Computed values

r²SCAN gives W2VNb5 [I4/mmm] a net magnetization of 0.00 μB/atom.
the study of a defect (r2SCAN, against HSE06's band edges) gives a hydrogen interstitial (H_i) in MgBaO2 [P3121] an energy of formation of the defect with the Fermi energy at the gap centre, in the growth limit that favours it of 0.87 eV.
r2SCAN+SOC gives CaBa2S3 [P-3m1] an energy separation between the VBM and the split-off band of 0.12 eV, a valence-band spin splitting of 0.00 meV, a coefficient α of the SOC-induced valence-band spin splitting of 0.00 eV Å, a conduction-band spin splitting Δ_c of 0.00 meV and a conduction-band spin-splitting constant α of 0.00 eV Å.
r²SCAN gives WMgSr2O6(111) [Fm-3m] (top layer half a layer of Mg, then SrO3) a surface energy γ of 1.44 J/m2.
MS2 predicts that Ta2Pb [I4/mmm] (-1.2% biaxial strain in the (110) plane) has a N(E) within ~0.2 eV of E_F of 0.406 states/eV per atom, a ⟨v_F⟩ of 5.358 10⁵ m/s, an E_strained − E_unstrained of 5.986 meV per atom and a mean biaxial stress (tension positive) of -4.139 GPa.
r²SCAN predicts that cubic perovskite YbCsF3(100) [Pm-3m] (top layer half a layer of CsF, then YbF2) has a direction-averaged surface stress (tensile positive) of 1.3 N/m.
HSE gives MgO(11-20) [P63mc] (8.1 Å thin film) a surface IP of 6.50 eV. Measurements on MgO (Fm-3m) find a surface ionisation energy of 6.7 eV (MIES).
r²SCAN gives Bi2SrO6 [P-31m] (under 3 GPa) a wavenumber of the lowest-lying optical phonon at the Brillouin zone centre (negative if imaginary) of 80.74 cm-1, a one-third of the trace of the high-frequency dielectric tensor of 4.075, a directionally averaged long-wavelength refractive index of 2.019 and a signed birefringence (n_ε − n_ω) of -0.301.
r²SCAN gives Co2UN2 [C2/c] an E_form of -0.76 eV atom⁻¹.
r²SCAN gives Pd3Ba2Si5 [Ibam] a crystal density of 6.14 g cm⁻³, an energy relative to competing phases of 62 meV per atom, an E_coh of 4.55 eV atom⁻¹ and a DOS at the Fermi level of 0.40 per eV per atom.
r2SCAN with hybrid band edges gives amorphous Hf0.6La0.4O1.1N0.47 deposited on GaN (remark: a learned potential made the glass) a hole tunneling barrier of -0.404 eV.
r2SCAN+U gives Ti2OF5 [Imm2] a crystal density of 3.05 g cm⁻³.
HSE predicts that Bi3In12Sb [P4/mmm] has a theoretical band-gap energy (incl. SOC) of 0.00 eV.
r2SCAN+rVV10 gives C15H11NO4 [P-1] an electric field gradient (EFG) V_zz at nitrogen nuclei of -8.47 ×10²¹ V/m², a N quadrupolar asymmetry parameter η_Q of 0.09, a magnitude of the N quadrupole coupling constant of 4.19 MHz and a highest pure quadrupole resonance frequency of nitrogen of 3.23 MHz.
r²SCAN gives CsCaPO4 [P21/m] an average net Bader charge per Cs atom of 0.89 e, an average net Bader charge per Ca atom of 1.63 e, an average net Bader charge per P atom of 3.84 e and an average net Bader charge per O atom of -1.59 e.
r²SCAN gives Y4La5Ca [P4/mmm] a logarithmic derivative of the magnetic moment with respect to volume of 0.88 and a bulk modulus of 28.5 GPa.
r2SCAN+D3(BJ) gives a sheet of HfSeTe [P-3m1] (2 monolayers) a theoretical bandgap energy of 0.18 eV.
SevenNet-l3i5 (machine-learned potential) gives Cs2H4AsPO8 [C2] an E_form of -1.61 eV atom⁻¹.
r²SCAN predicts that Al3WZr2 [R-3m] has a first-neighbor distance r(Al–Al) of 2.66 angstrom, a shortest W–Al bond length of 2.67 angstrom and a shortest Zr–Al bond length of 3.10 angstrom.
r²SCAN predicts that Mg2AgAu4Zn [P4/mmm] has an electric field gradient (EFG) V_zz at silver nuclei of -2.06 ×10²¹ V/m², an Ag quadrupolar asymmetry parameter η_Q of 0.00, an electric field gradient (EFG) V_zz at zinc nuclei of 0.42 ×10²¹ V/m², a Zn quadrupolar asymmetry parameter η_Q of 0.00, a magnitude of the Zn quadrupole coupling constant of 1.24 MHz and a highest pure quadrupole resonance frequency of zinc of 0.373 MHz.
r²SCAN predicts that K3PO3Se [P21/m] has an energy spacing of the two uppermost valence bands of 0.03 eV.
SCAN predicts that Ge2Ga2S5 [P-3m1] (biaxially strained by -3.6% in the (0001) plane, cell otherwise fixed) has a N(E) within ~0.2 eV of E_F of 0.134 states/eV per atom.
r²SCAN predicts that Zn8AuRh2 [C2/m] has a perceptual lightness L* of 79, a CIELAB red-green coordinate a* of 1, a b* (CIELAB color) of 6 and a CIELAB chroma C* of 6.
r²SCAN gives Pt4Sr3Ge4 [Immm] a Sr 4d PDOS at E_F (states/eV/Sr atom) of 0.28, a Pt 5d PDOS at E_F (states/eV/Pt atom) of 0.29, a Ge 4s PDOS at E_F (states/eV/Ge atom) of 0.031 and a Ge 4p PDOS at E_F (states/eV/Ge atom) of 0.44.